Computed values

With GAM, we obtain for ZrTiIr intermetallic in No. 74 a unit cell volume of 211.7 Å³ and a number of formula units Z of 4. With optB88-vdW, we obtain for PbSnCl₄ (lead tin chloride) in No. 166 a unit cell volume (hexagonal axes) of 514.5 Å³ and a number of atoms in the cell of 18.